Computed values

Compound	Space group	Case	Method	Remark	Electronic heat capacity coefficient [mJ/(mol K²)]	experiment
Zr3Ti2Zn	-	(110) film, about 9 Å thick, with Hf for the outermost Ti	PBEsol+DMFT	-	22.470	-
Zr2Mn2GaGeC2	P3m1	2 + 2 superlattice	PBEsol+DMFT	-	45.392	-
RhAl₃	Cmcm, #63	-	PBEsol+DMFT	-	1.688	-
Hf2CoN2	I4/mmm	-	PBEsol+DMFT	-	7.715	-
TiCu₃Al₂	P6₃/mmc, #194	-	PBEsol+DMFT	-	9.090	-
Mo₇Co	R3̄m, #166	-	PBEsol+DMFT	not the ground state	74.120	-
Fe	P6/mmm, #191	-	PBEsol+DMFT	-	7.443	Fe (Im-3m): Sommerfeld coefficient 4.78 mJ/(mol K²)
Re₁₃Fe₃	Amm2, #38	-	PBEsol+DMFT	-	48.53	-
YNb2B6	P6/mmm	-	PBEsol+DMFT	-	5.265	-
PtMn₂Ni₂	P4/n, #85	superlattice with 2/2 periodicity	PBEsol+DMFT	-	50.55	-
VP₂	C2/m, #12	+0.8% [001] uniaxial strain	PBEsol+DMFT	-	1.047	-
Ti₃Mo₂	R3̄m, #166	-	PBEsol+DMFT	-	18.140	Ti0.6Mo0.4 (alloy, Im-3m): Sommerfeld coefficient 6.1 mJ/(mol K²) (quenched, nominal composition, low-temperature specific heat)
YTi₂N₃	I4/mmm, #139	-	PBEsol+DMFT	-	6.834	-
Fe₂Al₃	I4/mmm, #139	(001) facet, 14.2 Å thick film	PBEsol+DMFT	-	11.375	-
Ti₂ZnAl₃	P6₃/mmc, #194	cell parameters taken from Sc₂ZnAl₃	PBEsol+DMFT	-	13.080	-
Fe₃As	Pm3̄n, #223	-	PBEsol+DMFT	-	114.88	-
Y₂FeAu	P4/mmm, #123	-	PBEsol+DMFT	-	13.436	-
orthorhombic Ti₃Sn	-	(010) facet, 10.4 Å thick film	PBEsol+DMFT	-	19.732	-
Mo₂As₃	C2/m, #12	-1% [001] uniaxial strain	PBEsol+DMFT	-	5.705	-
MnFe₆Al₅	Cmmm, #65	-	PBEsol+DMFT	-	123.1	-
SrNiZnGa	R3m, #160	cell parameters taken from SrAgZnGa	PBEsol+DMFT	-	7.268	-
FeTi₂Si₂	C2/m, #12	(010) facet, 3.7 Å thick film	PBEsol+DMFT	-	12.365	-
Nb₂Ir₂In	P4/mbm, #127	-	PBEsol+DMFT	-	6.635	-
Ru₂Si	Fm3̄m, #225	-	PBEsol+DMFT	-	9.513	-